Simulation summary

According to DFT-r2SCAN, AlFe$_2$Nb (P4/mmm) has an ε$_2$^inter(0.5 eV) of 48, an ε$_2$^inter(0.75 eV) of 49, an ε$_2$^inter(1 eV) of 35, an ε$_2$^inter(1.25 eV) of 28, an ε$_2$^inter(1.5 eV) of 32 and an ε$_2$^inter(2 eV) of 27.